DFT results

Task: estimate the r²SCAN result for NiBaC$_2$ in Amm2, no. 38 (at 600 K).
Answer: frequency below which heat is carried (50%) 72 cm-1 and frequency below which heat is carried (90%) 184 cm-1

Q: What does r2SCAN+U give for AlCoLa$_2$O$_6$ in R-3, no. 148 (at 600 K)?
A: The frequency below which heat is carried (50%) is 171 cm-1 and the frequency below which heat is carried (90%) is 408 cm-1.

Task: estimate the r2SCAN+rVV10 result for Sn$_2$O$_3$ in R-3, no. 148 (at 300 K).
Answer: frequency below which heat is carried (50%) 39 cm-1 and frequency below which heat is carried (90%) 95 cm-1

Q: What does r²SCAN give for BeSe in P4$_2$/mnm, no. 136 (at 600 K)?
A: The frequency below which heat is carried (50%) is 91 cm-1 and the frequency below which heat is carried (90%) is 162 cm-1.

Task: estimate the r²SCAN result for mayenite electride (Al$_7$Ca$_6$O$_{16}$) (at 600 K).
Answer: frequency below which heat is carried (50%) 61 cm-1 and frequency below which heat is carried (90%) 110 cm-1

Task: estimate the r2SCAN+U result for IrNi$_2$MgO$_6$ in R3, no. 146 (at 300 K).
Answer: frequency below which heat is carried (50%) 69 cm-1 and frequency below which heat is carried (90%) 125 cm-1

Q: What does r²SCAN give for cristobalite-type GeO$_2$ in P4$_1$2$_1$2, no. 92 (at 600 K)?
A: The frequency below which heat is carried (50%) is 59 cm-1 and the frequency below which heat is carried (90%) is 194 cm-1.

Q: What does r2SCAN+rVV10 give for ordered Ba$_{0.2}$Sr$_{0.8}$Te in I4/mmm, no. 139 (at 300 K)?
A: The frequency below which heat is carried (50%) is 54 cm-1 and the frequency below which heat is carried (90%) is 88 cm-1.